At the HSE06 level, Mg2ZnO3 (space group P-3m1) shows a computed smallest direct band-gap energy E<sub>g</sub>,dir of 5.08 eV, a ρ<sub>calc</sub> of 4.75 g/cm³ and an E<sub>compound</sub> − E<sub>competing</sub> phases of 43 meV/atom.
At the HSE06 level, WOI<sub>2</sub>Br (space group P4<sub>2</sub>/mnm) shows a computed smallest direct band-gap energy E<sub>g</sub>,dir of 1.35 eV, a ρ<sub>calc</sub> of 5.54 g/cm³ and an E<sub>compound</sub> − E<sub>competing</sub> phases of -9 meV/atom.
At the HSE06 level, II-Ni<sub>4</sub>Nb<sub>2</sub>O<sub>9</sub> shows a computed smallest direct band-gap energy E<sub>g</sub>,dir of 3.97 eV.
At the HSE06 level, Sm<sub>2</sub>Sn<sub>2</sub>O<sub>7</sub> (space group Fd-3m) (remark: 4f levels left out) shows a computed smallest direct band-gap energy E<sub>g</sub>,dir of 4.58 eV and a computed E<sub>g</sub>^SOC of 4.56 eV.